First-principles data

1. YCrO₄F (space group C2/m), (110) slab, top layer F, then O: r2SCAN surface energy γ 0.62 J/m^2
2. Ca₄PdO₆ (space group R-3c), (21-31) slab: r2SCAN surface energy γ 1.30 J/m^2
3. high-temperature lanthanum borate, (110) slab: r2SCAN surface energy γ 0.64 J/m^2
4. Hf3Cd3O (space group Fd-3m), (110) surface: r²SCAN+rVV10 surface energy γ 1.55 J/m^2
5. Np₂Ni₂In (space group P4/mbm), (100) slab, t_film = 10.5 Å: r2SCAN (remark: not the ground state; doubtful: it includes the strain energy of another functional's geometry) surface energy γ 1.52 J/m^2
6. triiron silicide (space group Pm-3n), (100) slab: r2SCAN surface energy γ 2.30 J/m^2
7. yttrium zirconate (space group C2/m), (010) slab, t_film = 14.1 Å: LDA (remark: doubtful: it includes the strain energy of another functional's geometry) surface energy γ 1.42 J/m^2
8. ZrPtZn5 (space group P4/mmm), (211) surface: r2SCAN (remark: perhaps lowered by a distortion) surface energy γ 1.52 J/m^2